Computed values

At the r²SCAN level, Bi12 Nb1 O20 in I23, cubic shows a ΔHf of -1.4 eV atom⁻¹.
At the PBEsol+D3(BJ) level, Ag1 Bi1 Li1 Na1 in F4̄3m, cubic shows a ΔHf of -0.3 eV atom⁻¹.
At the r2SCAN+SOC level, Au1 In1 Te2 in I4̄2d, tetragonal shows a ΔHf of -0.3 eV atom⁻¹.
At the BEEF-vdW level, Y3Pt2Ag3 in P-62m shows a ΔHf of -0.7 eV atom⁻¹.
At the HSE06 level, Gd2 N2 O4 Si1 Th1 in Cmc2₁, orthorhombic shows a ΔHf of -2.8 eV atom⁻¹.
At the r2SCAN+U+rVV10 level, Cl8 Li1 V3 in R3̄m, rhombohedral shows a ΔHf of -1.7 eV atom⁻¹.
According to r2SCAN+rVV10, Ac1 Cs3 Pm2 Te6 in C2/m, monoclinic has a ΔHf of -1.7 eV atom⁻¹.
According to r²SCAN, Co2 Ga1 Sc3 in P4/mmm, tetragonal has a ΔHf of -0.5 eV atom⁻¹.
According to r²SCAN, Ag4 In3 Sr2 in Cmce, orthorhombic has a ΔHf of -0.3 eV atom⁻¹.
According to r2SCAN+SOC, TaP2 in C2/m has a ΔHf of -0.7 eV atom⁻¹.
According to vdW-DF-cx, Ba1 Fe1 La1 O6 Sn1 in Pc, monoclinic (remark: not the ground state; doubtful: it includes the strain energy of another functional's geometry) has a ΔHf of -2.6 eV atom⁻¹.
According to r2SCAN+rVV10, H6 S1 Si2 in Pbcn, orthorhombic has a ΔHf of -0.1 eV atom⁻¹.
According to r2SCAN+rVV10, Ag1 Ba1 Pt1 Sb2 in P4/nmm, tetragonal has a ΔHf of -0.8 eV atom⁻¹.
According to r2SCAN+U, Fe1 Li4 O6 Pd1 in C2, monoclinic has a ΔHf of -1.7 eV atom⁻¹.
According to MS2, Cs2NaVI6 in P-3m1 (remark: doubtful: it includes the strain energy of another functional's geometry) has a ΔHf of -1.3 eV atom⁻¹.
At the r2SCAN+rVV10 level, Hf2 K2 Mn1 Te6 in C2/m, monoclinic shows a ΔHf of -1.0 eV atom⁻¹.